Calculated properties

Compound, Space group, Case, Functional, Result
BaBiS2F, "Aem2, orthorhombic", -, DFT-r2SCAN, electronic permittivity by r2SCAN 7.53
potassium hexabromoosmate, "C2/m, monoclinic", "(110) surface plane, t_film = 5.9 Å", DFT-r2SCAN, theoretical band gap 0.3 eV
Nb4NiGa, "P4/mcc, tetragonal", -, DFT-r2SCAN, width of hyperbolic range 0.00 eV; mean interband ε2 from 800 to 2500 nm 52
W3Te2Se4, P-6m2, F on Te's site, r2SCAN+rVV10 with HSE06 band edges, transition level above valence band (+1/0) 1.04 eV; transition level below conduction band (+1/0) 0.05 eV
LaAu2Sn, P63/mmc, -, DFT-r2SCAN, interband ε2 (0.5 eV) 95; interband ε2 (0.75 eV) 49; interband ε2 (1 eV) 26; interband ε2 (1.25 eV) 14; interband ε2 (1.5 eV) 14; interband ε2 (2 eV) 14
LaSrO2Br, "I4mm, tetragonal", -, DFT-PBEsol, lowest optical phonon at the zone centre (negative if imaginary) 26.31 cm⁻¹
Au4InSnSb2, "I4/mmm, tetragonal", -, DFT-r2SCAN, width of hyperbolic range 0.00 eV; mean interband ε2 from 800 to 2500 nm 33
CaSc4S6, "Cmcm, orthorhombic", -, DFT-r2SCAN, plasma frequency 2.69 eV; rms Fermi velocity 3.76 ×10⁵ m/s; resistivity times mean free path 27.6 ×10⁻¹⁶ Ω m²; lowest plasma frequency 0.66 eV; highest plasma frequency 3.53 eV; resistivity times mean free path along best axis 16.9 ×10⁻¹⁶ Ω m²
YSc2Ag6, "C2/m, monoclinic", -, DFT-r2SCAN, field gradient Vzz (Y) -2.76 ×10²¹ V/m²; field gradient's asymmetry (Y) 0.22; field gradient Vzz (Sc) 0.64 ×10²¹ V/m²; field gradient's asymmetry (Sc) 0.34; quadrupole coupling size (Sc) 3.41 MHz; highest NQR line (Sc) 0.721 MHz
NiSn2, "Cmce, orthorhombic", -, DFT-r2SCAN, "electrons per atom (filled shells, Ni 3d) 8.9; band centre from the Fermi level (filled shells, Ni 3d) -2.20 eV; electrons per atom (filled shells, Sn 5s) 1.5; band centre from the Fermi level (filled shells, Sn 5s) -7.64 eV; electrons per atom (filled shells, Sn 5p) 2.6; band centre from the Fermi level (filled shells, Sn 5p) -4.02 eV"
MgZn4Al, "Immm, orthorhombic", -, DFT-r2SCAN, wavelength (dip in reflectance) 710 nm; reflectance (dip in reflectance) 80 %
BaAg2CuF8, I-4, -, DFT-r2SCAN, elastic constant (C11) 115 GPa; elastic constant (C12) 48.9 GPa; elastic constant (C13) 44.0 GPa; elastic constant (C33) 71.1 GPa; elastic constant (C44) 6.8 GPa; elastic constant (C66) 8.9 GPa